α-aluminum oxide [R-3c, No. 167], Zn on the Al site next to a missing O atom
functional: HSE06 hybrid DFT
remark: at or just beyond a band edge in HSE06
(-2/-1) double acceptor level above the valence band: 8.19 eV
(-2/-1) double acceptor level below the conduction band: -0.08 eV

trigonal Mg2 Sb2 Sr1 [P-3m1, No. 164], missing Sb atom
functional: DD-RSH-CAM
remark: further charges may be stable
(0/+1) donor level above the valence band: 1.59 eV
(0/+1) donor level below the conduction band: 0.02 eV

chalcopyrite BeGeP2, missing Be atom
functional: r2SCAN with HSE06 band edges
remark: further charges may be stable
(+1/+2) double donor level above the valence band: 0.18 eV
(+1/+2) double donor level below the conduction band: 1.43 eV
(-1/+1) transition level above the valence band: 0.53 eV
(-1/+1) transition level below the conduction band: 1.09 eV
(-2/-1) double acceptor level above the valence band: 0.95 eV
(-2/-1) double acceptor level below the conduction band: 0.67 eV

NASICON-type rubidium zirconium phosphate, Zr self-interstitial
functional: DD-RSH-CAM
remark: further charges may be stable
(0/+1) donor level above the valence band: 7.94 eV
(0/+1) donor level below the conduction band: 1.01 eV

4H-SiC [P63mc], interstitial N next to interstitial O
functional: r2SCAN meta-GGA
remark: N_i–O_i can rearrange into a lower defect; at or just beyond a band edge in HSE06
(-3/-1) transition level above the valence band: 2.64 eV

stannite Cu2HgSiTe4 [I-42m], Si vacancy
functional: HSE06 hybrid DFT
(-3/-2) triple acceptor level above the valence band: 0.83 eV

tetragonal Ga2 O6 Sr3 [I4/mmm, No. 139], Si on the Ga site
functional: r2SCAN with HSE06 band edges
(0/+1) donor level above the valence band: 2.83 eV
(0/+1) donor level below the conduction band: 0.02 eV

AgZnGaS3 [Cm], S vacancy, site 2a at 0.5 0 0.7
functional: r2SCAN with HSE06 band edges
remark: further charges may be stable
(0/+2) transition level above the valence band: 0.34 eV
(0/+2) transition level below the conduction band: 1.60 eV